DFT results

According to r2SCAN meta-GGA, ZrK2PoO6 [Fm-3m] has a volume of the conventional unit cell (40 atoms) of 559.9 Å³.
At the r2SCAN meta-GGA level, Zn3Sr3Si [C2/m] shows a volume of the conventional unit cell (Z = 4) of 759.4 Å³.
According to HSE06 hybrid DFT, spinel zinc gallate has a volume of the conventional unit cell (Z = 8) of 581.3 Å³ and a volume per atom of 10.38 Å³.
According to DFT (PBE), TiZrSn2O6 [Fm-3m] has a volume of the conventional unit cell of 533.5 Å³ and a number of atoms in the cell of 40.
According to DFT (PBEsol), Pd2InTlF6 [Fm-3m] has a volume of the conventional unit cell of 614.6 Å³ and a number of atoms in the cell of 40.
At the DFT (PBEsol) level, SrWO3 [Imma] shows a volume of the conventional unit cell (Z = 4) of 250.1 Å³.
At the WC level, Heusler AlCu2Zr [Fm-3m] shows a volume of the conventional unit cell (16 atoms) of 236.4 Å³.
At the r2SCAN+rVV10 level, Cu3Ni2S12 [P2/m] shows a volume of the conventional unit cell of 280.0 Å³ and a number of atoms in the cell of 17.